First-principles data

When the ScSe/AlGaN$_2$(0001) metal-semiconductor junction is calculated with r2SCAN with HSE06 band edges (remark: this method failed its lab check), the E$_c$ − E$_F$ at the interface is 1.23 eV and the E$_F$ − E$_v$ at the interface is 2.96 eV.

When the ZrVSi/Si(100) metal-semiconductor junction is calculated with r2SCAN with HSE06 band edges (remark: this method failed its lab check), the E$_c$ − E$_F$ at the interface is -0.12 eV and the E$_F$ − E$_v$ at the interface is 1.24 eV.

We ran r2SCAN+rVV10 with HSE06 band edges on an I4$_1$/amd Mo$_2$N(001) contact to R$\bar{3}$m GaGeTe(0001) (remark: this method failed a lab check: a barrier's change between two metals on one substrate) and found that its E$_c$ − E$_F$ at the interface is 0.388 eV and its E$_F$ − E$_v$ at the interface is 0.416 eV.

We ran r2SCAN with HSE06 band edges on the La$_2$Sb/GaN(10$\bar{1}$0) metal-semiconductor junction (remark: this method failed its lab check) and found that its E$_c$ − E$_F$ at the interface is 0.84 eV and its E$_F$ − E$_v$ at the interface is 2.31 eV.

When Pm-3m LaCd(100) on P63/m Si3N4(10-10) is calculated with r2SCAN+rVV10 with HSE06 band edges (remark: this method failed a lab check: a barrier's change between two metals on one substrate), the E$_c$ − E$_F$ at the interface is 3.21 eV and the E$_F$ − E$_v$ at the interface is 2.58 eV.

When Cmcm TiSi2(021) on F-43m GaP(110) is calculated with r2SCAN+rVV10 with HSE06 band edges (remark: this method failed a lab check: a barrier's change between two metals on one substrate), the E$_c$ − E$_F$ at the interface is 1.08 eV and the E$_F$ − E$_v$ at the interface is 1.13 eV.

We ran r2SCAN+rVV10 with HSE06 band edges on Pt(001) in contact with quartz-structured SiO$_2$(0001) and found that its E$_c$ − E$_F$ at the interface is 3.32 eV. Experimentally, Pt on SiO2 (amorphous) has a Schottky barrier for electrons of 4.3 eV (film, 300 K, photoelectric threshold, metal into oxide, internal photoemission).

We ran r2SCAN with HSE06 band edges on the VIr/CdTe(001) metal-semiconductor junction (remark: this method failed its lab check) and found that its E$_c$ − E$_F$ at the interface is 0.47 eV and its E$_F$ − E$_v$ at the interface is 0.77 eV.

We ran r2SCAN with HSE06 band edges on YSi on Si(110), with segregated Li (remark: this method failed its lab check) and found that its E$_c$ − E$_F$ at the interface is 0.50 eV and its E$_F$ − E$_v$ at the interface is 0.62 eV.

We ran r2SCAN with HSE06 band edges on the Ni$_2$Si/4H-SiC(000$\bar{1}$) metal-semiconductor junction (remark: this method failed its lab check) and found that its E$_c$ − E$_F$ at the interface is 1.18 eV and its E$_F$ − E$_v$ at the interface is 1.95 eV. In the lab, Ni2Si on SiC (4H) shows a Schottky barrier for electrons of 1.4 eV (300 K, n-type, I-V) and a Schottky barrier for holes of 0.75 eV (Al-implanted p-type, 1e20 cm-3, annealed ohmic contact, thermionic field emission analysis, contact resistivity vs temperature).

When Ge→Se substitution at the TiGe$_2$(010)/Ge(001) junction interface (1.24×10¹⁴ per cm²) is calculated with r²SCAN (remark: the Fermi level reaches a band edge; an idealized interface; this method failed its lab check), the n-type Schottky barrier height is 0.34 eV and the valence-band Schottky barrier is 0.01 eV.

When Mo on 3C-SiC(110) is calculated with r2SCAN with HSE06 band edges (remark: this method failed its lab check), the E$_c$ − E$_F$ at the interface is 0.27 eV and the E$_F$ − E$_v$ at the interface is 1.95 eV. Experimentally, Mo on SiC (4H) has a Schottky barrier for electrons of 1.13 eV (film, 5e+15 carriers per cm³, n-type epitaxial layer, Schottky diode). Experimentally, Mo on SiC (6H) has a Schottky barrier for holes of 1.6 eV (300 K, p-type, I-V).